First-principles data

According to r2SCAN, IrGe4 in P3121 has a percent change of axes for 1 percent of volume (a) of 0.35 and a percent change of axes for 1 percent of volume (c) of 0.30.
According to r2SCAN+rVV10, NH4Al(CO3)(OH)2 in Pnma has a percent change of axes for 1 percent of volume (a) of 0.14, a percent change of axes for 1 percent of volume (b) of 0.83 and a percent change of axes for 1 percent of volume (c) of 0.03.
According to r2SCAN+U, NbMnF6 in P-1 has a percent change of axes for 1 percent of volume (a) of 0.63, a percent change of axes for 1 percent of volume (b) of 0.54 and a percent change of axes for 1 percent of volume (c) of 0.06.
At the r2SCAN level, ZrBi2O5 in Pnma shows a percent change of axes for 1 percent of volume (a) of 0.25, a percent change of axes for 1 percent of volume (b) of 0.21 and a percent change of axes for 1 percent of volume (c) of 0.54.
At the r2SCAN+rVV10 level, Ge2Te3 in P-31m shows a percent change of axes for 1 percent of volume (a) of 0.16 and a percent change of axes for 1 percent of volume (c) of 0.68.
At the r2SCAN level, jadeite (NaAlSi2O6) in C2/c shows a percent change of axes for 1 percent of volume (a) of 0.40, a percent change of axes for 1 percent of volume (b) of 0.33 and a percent change of axes for 1 percent of volume (c) of 0.35.
According to r2SCAN, BiBaSbO6 in P-31c has a percent change of axes for 1 percent of volume (a) of 0.16 and a percent change of axes for 1 percent of volume (c) of 0.67.
According to r2SCAN, ZrCuF6 in P-1 has a percent change of axes for 1 percent of volume (a) of 0.50, a percent change of axes for 1 percent of volume (b) of 0.62 and a percent change of axes for 1 percent of volume (c) of 0.06.
At the r2SCAN level, CoYC in P42/mmc shows a percent change of axes for 1 percent of volume (a) of 0.28 and a percent change of axes for 1 percent of volume (c) of 0.44.
At the r2SCAN+rVV10 level, 1T-TiSe2 shows a percent change of axes for 1 percent of volume (a) of 0.15 and a percent change of axes for 1 percent of volume (c) of 0.70.
According to r2SCAN, Nb2Te3O11 in P21212 has a percent change of axes for 1 percent of volume (a) of 0.41, a percent change of axes for 1 percent of volume (b) of 0.13 and a percent change of axes for 1 percent of volume (c) of 0.45.
At the r2SCAN level, BaAu in Pnma shows a percent change of axes for 1 percent of volume (a) of 0.42, a percent change of axes for 1 percent of volume (b) of 0.13 and a percent change of axes for 1 percent of volume (c) of 0.45.